Calculated properties

Compound, Symmetry, Method, CV at 50 K [J/(mol K)], CV at 100 K [J/(mol K)], CV at 200 K [J/(mol K)], CV at 298 K [J/(mol K)], CV at 600 K [J/(mol K)], CV at 1000 K [J/(mol K)], experiment
ZnMnSnO4, P4122, r2SCAN+U, 21.0, 58.1, 111.3, 137.9, 163.8, 170.8, -
Ba2 S2 Te2 Zr1, "I4/mmm, tetragonal", r2SCAN+rVV10, 82.6, 130.9, 158.9, 167.3, 172.9, 173.6, -
Ag(C₄H₄N₂)(NO₂), "C2/c, monoclinic", r2SCAN+rVV10, 55, 94, 130, 161, 238, 287, -
Cr1 Ga1 O6 V2, "R3, rhombohedral", r2SCAN+U, 13, 56, 140, 185, 230, 242, -
Al4 O12 Sb2 Sr1, "I4/m, tetragonal", r²SCAN, 32, 93, 232, 323, 426, 456, -
C15b AuBe₅, -, r²SCAN, 15.0, 35.4, 80.4, 108.0, 136.8, 144.6, -
monoclinic MnSb2S4, C2/m, r2SCAN+rVV10, 53.2, 107.8, 150.5, 163.1, 171.5, 173.6, -
antifluorite K₂Se, -, r2SCAN+rVV10, 37.2, 61.2, 71.1, 73.2, 74.4, 74.7, -
Al6 Fe1, "Cmcm, orthorhombic", r²SCAN, 18.2, 69.3, 130.2, 151.9, 168.7, 172.2, -
KBS2, R-3c, r²SCAN, 29.6, 50.4, 69.6, 79.6, 92.4, 96.8, -
GaAl2CrS6, C2/c, r²SCAN, 39, 106, 185, 215, 240, 246, -
Nb2AlC MAX phase, P63/mmc, r²SCAN, 9.6, 36.4, 66.4, 80.4, 94.0, 97.6, "heat capacity = 86 J/(mol K) (ceramic, 298 K)"
Be1 Cl3 Cs1, "C2/m, monoclinic", r2SCAN+rVV10, 48.0, 76.0, 99.5, 110.0, 120.5, 123.0, -
CaCuSeF, P4/nmm, r²SCAN, 29.6, 61.6, 86.0, 93.2, 98.0, 99.2, -
Al1 Cl4 Cu1, "Pna2₁, orthorhombic", r2SCAN+rVV10, 52.8, 89.4, 121.8, 134.4, 145.2, 148.2, -
Ca2NiTe4O10Cl2, P-1, r2SCAN+U, 91, 200, 321, 382, 445, 462, -
InAl4Sb5, Imm2, r2SCAN+rVV10, 83, 148, 210, 230, 244, 248, -
Al2 Sr1 Te4, "P4/nbm, tetragonal", r2SCAN+rVV10, 78.4, 121.1, 154.0, 164.5, 172.2, 173.6, -
B6 C3 Nb7, "Cmmm, orthorhombic", r²SCAN, 22, 93, 205, 277, 360, 384, -
Ba10 Bi4 O3, "I4/mmm, tetragonal", r2SCAN+rVV10, 253, 350, 400, 413, 422, 423, -
K3Si(NO3)F6, P63/mmc, r²SCAN, 80, 150, 220, 260, 315, 335, -
γ-Er₂Si₂O₇, -, r²SCAN, 31, 77, 146, 187, 242, 262, -
Bi2 Cl7 Tl1, "P1̄, triclinic", r2SCAN+rVV10, 118, 186, 229, 240, 247, 249, -
B3 Nb2, "Cmcm, orthorhombic", r²SCAN, 5.0, 25.5, 61.0, 84.5, 111.5, 119.5, -
As2 O7 Zr1, "C2/c, monoclinic", r²SCAN, 32, 79, 143, 178, 224, 239, -
CuPt-ordered InAs₀.₅P₀.₅, -, r2SCAN+rVV10, 16.4, 30.2, 42.6, 46.2, 49.0, 49.6, -
Ba2 S2 Se2 Sn1, "P2₁/m, monoclinic", r2SCAN+rVV10, 79.8, 125.3, 156.8, 165.9, 172.2, 173.6, -
As1 Ge1, "R3m, rhombohedral", r2SCAN+rVV10, 15.0, 29.6, 42.6, 46.2, 49.0, 49.6, -
alpha-Zn2V2O7, C2/c, r²SCAN, 40, 95, 166, 204, 250, 264, -
double perovskite La₂NiRuO₆, -, r2SCAN+U, 35, 92, 169, 205, 236, 245, -
Ba2GaSnP, P21/m, r2SCAN+rVV10, 61.5, 95.5, 114.5, 120.0, 123.5, 124.5, -
Ge2 Mg1 O6 Zn1, "C2/c, monoclinic", r²SCAN, 22, 69, 141, 181, 227, 241, -